{"formula": "Al₂Pd₅U", "sg": "I4/mmm", "xc": "r2SCAN", "remark": "the magnetic order is undecided", "total magnetic moment [μB per formula unit]": 2.6}
{"formula": "TlZr₃N", "sg": "Pm3̄m", "xc": "r2SCAN", "net magnetic moment [μB/formula unit]": 0.00}